DFT results

formula; space group; method; result
La(001) on Mo2B(101) (CuAl2 structure); -; r²SCAN+rVV10; "work of separation 3.42 J/m²; work of adhesion (at most twice the metal's surface energy) 1.68 J/m²; contact angle 0 degrees; spacing 1.96 Å"
PuNaK2Br6; P2_1/c, monoclinic; r²SCAN+rVV10; energy of formation -1.9 eV per atom
Mn8Co; I4/mmm; DFT (r2SCAN); "largest atomic moment 3.82 μB; magnetisation 0.00 T; size of the spin polarisation at Fermi level 0.00 %"
R3m GeTe(11-20) on R-3m CdCl2(0001); -; r²SCAN+rVV10; "work of separation 0.201 J/m²; shortest distance across 3.54 Å; interface dipole 0.0956 eV"